{"formula": "Pd3Zn2In2", "sg": "C2/m", "xc": "r2SCAN", "Bader partial charge averaged over Pd sites [e]": -0.61, "Bader partial charge averaged over Zn sites [e]": 0.31, "Bader partial charge averaged over In sites [e]": 0.61}
{"formula": "α-PbO2-type tin dioxide", "sg": "Pbcn", "case": "+1.6% biaxial strain in the (001) plane", "xc": "PBEsol", "wavenumber of the lowest-lying optical phonon at the Brillouin zone centre (negative if imaginary) [cm⁻¹]": 135.2}
{"formula": "CoRh2Zn", "sg": "P4/mmm", "xc": "r2SCAN", "volume-specific absorption cross-section σ_abs/V of a small sphere in H₂O (400–700 nm) [μm²/μm³]": 13, "volume-specific absorption cross-section σ_abs/V of a small sphere in H₂O (700–1350 nm) [μm²/μm³]": 3.4}
{"formula": "CsRbNbF6", "sg": "P-31c", "xc": "r2SCAN", "local magnetic moment on Nb [μB]": 0.48}